Simulation summary

compound & space group & case & functional & relative energy vs. the Amm2 polymorph [meV per atom] \\
\hline
Hf$_{2}$KLaO$_{6}$ & #38 & space group Cm before optimization & GGA-PBEsol & 0.00 \\